We ran SevenNet-l3i5 (machine-learned potential) on TaYO4 [P-4m2] and found that its unit cell volume (6 atoms) is 69.70 Å³ and its volume per atom is 11.62 Å³.

We ran r2SCAN+rVV10 on Co2O2(OH)2·H2O [P1] and found that its conventional cell volume (11 atoms) is 78.43 Å³.

We ran r2SCAN on Zn2Pt2Ba [I4/mmm] and found that its volume of the conventional unit cell is 209.0 Å³ and its number of formula units Z is 2.

When Mo2TaTiGe2 [P4mm] is calculated with SevenNet-0 (machine-learned potential), the unit-cell volume (Z = 1) is 98.81 Å³.

When GaCoMg [I4mm] is calculated with SevenNet-0 (machine-learned potential) (remark: doubtful: it relaxed to a cell whose proportions differ from the given one's by over 8%), the volume of the unit cell is 88.57 Å³ and the number of formula units Z is 2.

When Au6Pd [R-3m] is calculated with r2SCAN, the unit cell volume (hexagonal axes) is 362.0 Å³, the number of formula units Z is 3 and the volume per atom is 17.24 Å³.

We ran r2SCAN on RbK3N4O12 [R32] and found that its unit-cell volume (hexagonal axes) is 1076 Å³ and its number of formula units Z is 3.

When Ir2Nd2O7 [R-3] is calculated with r2SCAN, the cell volume (hexagonal axes) is 2455 Å³, the number of formula units Z is 18 and the volume per atom is 12.40 Å³.

When TiZrHf2O8 [P-4m2] is calculated with SevenNet-l3i5 (machine-learned potential), the unit-cell volume is 133.3 Å³ and the number of atoms in the cell is 12.

When Sn [P63/mmc] is calculated with PET-OMat-S (machine-learned potential), the volume of the conventional unit cell (8 atoms) is 294.4 Å³.

When Ge2Sn4SiC [Amm2] is calculated with HSE06, the unit cell volume is 398.7 Å³ and the number of atoms in the cell is 16.

We ran r2SCAN on Zn2ScGe [P4/mmm] and found that its unit cell volume is 65.36 Å³ and its number of formula units Z is 1.

When In7Sb5As2 [R3m] is calculated with PET-OMAD-S (machine-learned potential), the conventional cell volume (hexagonal axes) is 1375 Å³, the number of formula units Z is 3 and the volume per atom is 32.74 Å³.

When cubic Laves phase Ni2La is calculated with HSE06, the volume of the conventional unit cell is 392.6 Å³ and the number of atoms in the cell is 24.

We ran GFN1-xTB (tight binding) on WMo3Se8 [Imm2] (remark: doubtful: it relaxed to a cell whose proportions differ from the given one's by over 8%) and found that its cell volume V is 473.6 Å³ and its number of formula units Z is 2.

When Cs2BiPb3 [R-3m] is calculated with SevenNet-l3i5 (machine-learned potential), the unit cell volume (hexagonal axes, Z = 3) is 716.3 Å³.